formula; symmetry; system; method; remark; direction-averaged surface stress (tensile positive) [N/m]
(001)-oriented Pt2PdY surface; #123; top layer half a plane of Pt, then YPd; DFT (r2SCAN); -; 0.5
(100)-oriented full-Heusler SnVCo2 surface; -; top layer half a plane of Co, then VSn; DFT (r2SCAN); -; 1.6
(010)-oriented Y6BSe3S2 surface; #12; top layer SeS, then 2 Y; DFT (r2SCAN); -; 0.9
(100)-oriented NiCrB3 surface; #63; top layer NiCrB3, then NiCrB3; DFT (r2SCAN); -; -0.4
(110)-oriented Pt4Rh surface; #87; top layer half a plane of Rh, then Pt; DFT (r2SCAN); -; 2.8
(110)-oriented SnSrP surface; #129; top layer SnSrP, then SnSrP; r2SCAN+rVV10; -; 0.6
rock-salt ThC; Fm-3m; (110) surface, ending in ThC over ThC; DFT (r2SCAN); -; 1.2
(100)-oriented FeYSi2 surface; #11; top layer Y, then Si; DFT (r2SCAN); -; 0.5
Sr2AlGeP; P21/m; (100) surface, ending in SrP over Sr; r2SCAN+rVV10; -; 0.9
Pd5InSe; P4/mmm; (001) surface, ending in half a plane of Se over 2 Pd; DFT (r2SCAN); -; 1.8
(110)-oriented UPr2Se5 surface; #62; top layer Se, then Se, Se, Se and 2 Pr; r2SCAN+rVV10; 4f levels left out; 0.8